Computed values

According to LDA, tetragonal ordered Cd0.2Hg0.8Se0.4Te0.6 in I-4m2, no. 119 has a unit cell volume of 609.7 Å³ and a number of atoms in the cell of 20.
According to PBEsol, TaV4Si3 in I4/mcm has a unit cell volume of 433.1 Å³ and a number of atoms in the cell of 32.
At the PBEsol level, monoclinic K2MgHfO4 in C2/m, no. 12 shows a unit cell volume of 213.8 Å³ and a number of atoms in the cell of 16.
At the r2SCAN level, MgAg2SiTe3S in P1 shows a unit cell volume (Z = 1) of 228.1 Å³.
At the MACE-MPA-0 (machine-learned potential) level, Ge2TeS3 in C2 shows a unit cell volume of 336.4 Å³ and a number of formula units Z of 2.
At the PET-OMat-S+D3(BJ) (machine-learned potential) level, orthorhombic mercuric selenide in Pnma, no. 62 shows a unit cell volume (Z = 4) of 211.4 Å³.
At the MACE-MPA-0 (machine-learned potential) level, orthorhombic HfZrSnSiS8 in Pmmm, no. 47 shows a unit cell volume of 261.8 Å³, a number of formula units Z of 1 and a volume per atom of 21.82 Å³.
At the HSE06 level, cubic lanthanum stannate in Fd-3m, no. 227 shows a unit cell volume (Z = 8) of 1226 Å³.
At the r2SCAN level, Pt2TeSe in P4/mmm shows a unit cell volume of 79.36 Å³, a number of atoms in the cell of 4 and a volume per atom of 19.84 Å³.
According to PBEsol, monoclinic Cs2CuSnTeSe3 in Cm, no. 8 has a unit cell volume of 514.8 Å³ and a number of formula units Z of 2.
According to MACE-MPA-0 (machine-learned potential), BaSe2O in P-421m has a unit cell volume (8 atoms) of 215.7 Å³.
At the PBE+U level, tetragonal Ca2CoMoO6 in I4/m, no. 87 shows a unit cell volume (Z = 2) of 236.0 Å³.
According to PBEsol, V2WTi in Fm-3m has a unit cell volume (Z = 4) of 229.3 Å³.
According to r2SCAN+rVV10, monoclinic BaTh2S5 in P21/c, no. 14 has a unit cell volume (32 atoms) of 798.1 Å³.
According to PBEsol, hexagonal Ni6BSi2 in P-62m, no. 189 has a unit cell volume of 90.04 Å³ and a number of formula units Z of 1.
At the r2SCAN level, SrRuPbH6 in F-43m shows a unit cell volume (36 atoms) of 429.5 Å³.
According to r2SCAN, orthorhombic RbAlTiO4 in Pna21, no. 33 has a unit cell volume (Z = 4) of 476.8 Å³.
According to PET-OMAD-S (machine-learned potential), trigonal mercuric telluride in P3221, no. 154 has a unit cell volume (Z = 3) of 179.2 Å³ and a volume per atom of 29.87 Å³.
According to rev-vdW-DF2, 2H-MoSSe in P63mc, no. 186 has a unit cell volume of 114.5 Å³, a number of formula units Z of 2 and a volume per atom of 19.08 Å³.
According to rev-vdW-DF2, orthorhombic SnHg3S3Te in Pmm2, no. 25 has a unit cell volume of 194.5 Å³, a number of atoms in the cell of 8 and a volume per atom of 24.31 Å³.
According to r2SCAN-L, trigonal Zr2Ni4ZnAl in P-3m1, no. 164 has a unit cell volume of 116.2 Å³, a number of formula units Z of 1 and a volume per atom of 14.52 Å³.
At the PBEsol level, Zn6WTeN8 in Pm shows a unit cell volume (Z = 1) of 197.0 Å³.
At the HSE06 level, rhombohedral ordered ZnSe0.75S0.25 in R3m, no. 160 shows a unit cell volume (hexagonal axes) of 536.2 Å³ and a number of atoms in the cell of 24.
According to r2SCAN, orthorhombic Y3Ir2Si2 in Pbcm, no. 57 has a unit cell volume of 574.3 Å³ and a number of formula units Z of 4.